- IrZnGe (P4/nmm): r2SCAN meta-GGA B0 152 GPa
- Zn₂IrSi (P6₃/mmc): r2SCAN meta-GGA B0 167 GPa
- NbSrP (P4/nmm): r2SCAN+rVV10 B0 47 GPa
- ScCuBaTe₃ (Cmcm): r2SCAN+rVV10 B0 45 GPa